Simulation summary

Within HSE06, sodium zinc sulfide (Na2ZnS2) [#72] is found to have a calculated direct band gap of 3.57 eV. Within HSE06, Ba2MnSi2O7 [#15] is found to have a calculated direct band gap of 4.69 eV. Within HSE06, Ba5Bi2 [C2/c] is found to have a calculated direct band gap of 0.18 eV and a calculated band gap in the presence of spin-orbit coupling of 0.13 eV. Within r²SCAN+rVV10, cesium lanthanum neodymium selenide (Cs2LaNdSe4) [#10] (remark: 4f levels left out) is found to have a calculated direct band gap of 2.26 eV.